N4IBr3Cl4 (P-1) | rVV10 | unit cell volume 331.5 Å³ | number of formula units Z 1
Mg2BaTe3 (No. 71) | r2SCAN | unit cell volume (Z = 2) 400.0 Å³ | volume per atom 33.33 Å³